Calculated properties

## Ba2MnGaTe5 in Cmc2_1
r²SCAN+rVV10 results
cell volume: 1225 Å³
number of formula units Z: 4

## BaSrCu2O4 in P42/nnm
r²SCAN+U results
conventional cell volume: 230.4 Å³
number of atoms in the cell: 16

## Nb2Rh2In in I4/mmm
DFT (LDA) results
cell volume: 161.0 Å³
number of formula units Z: 2

## TiWAl4 in Amm2
EAM (force field) results
cell volume: 204.6 Å³
number of atoms in the cell: 12

## Cs2Tl4Se3 in C2/m
r²SCAN+rVV10 results
volume of the unit cell (Z = 2): 655.6 Å³

## LiGaO2 (lithium gallate) in Pna2_1
DFT (PBEsol) results
unit cell volume (16 atoms): 172.6 Å³

## BaCuFeSe3 in C2/m
DFT (r2SCAN) results
cell volume (Z = 4): 600.0 Å³

## ordered MgS0.4Se0.4Te0.2 in R3m
DFT (r2SCAN) results
volume of the unit cell (hexagonal axes, 30 atoms): 784.0 Å³

## PbSnZnS3 in I4mm
PET-OMAD-S (machine-learned potential) results
volume of the unit cell: 268.8 Å³
number of formula units Z: 2

## scheelite scandium vanadate
MS-B86bl results
volume of the conventional unit cell (24 atoms): 258.8 Å³
volume per atom: 10.78 Å³

## IrCo3 in P-6m2
PET-OMat-S (machine-learned potential) results
volume of the conventional unit cell: 48.31 Å³
number of atoms in the cell: 4
volume per atom: 12.08 Å³

## ordered Sb0.5As2.5Ga2 in R3m
DFT (r2SCAN) results
volume of the unit cell (hexagonal axes, 30 atoms): 744.3 Å³

## Mn4Pt10ZnGe in P2/m
DFT (r2SCAN) results
volume of the unit cell: 237.6 Å³
number of formula units Z: 1
volume per atom: 14.85 Å³

## SiGeP2O in P21
DFT (r2SCAN) results
conventional cell volume: 191.6 Å³
number of formula units Z: 2
volume per atom: 19.16 Å³

## TbTi2Ga4 in I4/mmm
PET-OMat-S (machine-learned potential) results
unit cell volume (14 atoms): 250.7 Å³

## ordered Na0.5Li0.5Ta0.5Nb0.5O3 in R3
MACE-MPA-0 (machine-learned potential) results
cell volume (hexagonal axes, 30 atoms): 355.3 Å³

## Fe2B2O5 (iron pyroborate) in P-1
HSEsol results
unit-cell volume: 176.6 Å³
number of atoms in the cell: 18

## CaHfTa2O8 in P2
DFT (PBE) results
conventional cell volume (12 atoms): 152.9 Å³

## B7O2N5F2 in P21
r²SCAN+rVV10 results
unit-cell volume: 328.3 Å³
number of formula units Z: 2

## Ta3Zr3VBi2 in P-62m
SOGGA results
volume of the unit cell (Z = 1): 181.1 Å³

## Nb2TiCrN4 in Imma
DFT (PBEsol) results
conventional cell volume (Z = 4): 310.8 Å³
volume per atom: 9.713 Å³

## antifluorite rubidium oxide
DFT (PBEsol) results
unit cell volume: 300.9 Å³
number of atoms in the cell: 12

## Fe24TeS47 in Pm
HSEsol results
unit cell volume: 951.8 Å³
number of formula units Z: 1

## ordered PdSe0.875S0.125 in P1
DFT (r2SCAN) results
cell volume: 315.3 Å³
number of atoms in the cell: 16